When SrNi₃Sn₂ [P6₃/mmc] is calculated with r2SCAN, the unit-cell volume is 234.0 Å³ and the number of formula units Z is 2.